DFT results

Crystal; Space group; Theory; Unit cell volume [Å³]; Number of atoms in the cell
Mg7ZnSe6Te2; Amm2, no. 38; PET-OMat-S (machine-learned potential); 903.5; 32